Simulation summary

DFT-r2SCAN gives Hg2TeF5 (No. 8) (wavelength: 633, thickness: 10) a redness a* of 0.00, a yellowness b* of 13, a chroma C* of 13, a share of sunlight that a flat surface absorbs of 68 %, a transmittance of daylight through a film 10 nm thick of 85 % and a width of the hyperbolic range of photon energy of 1.18 eV.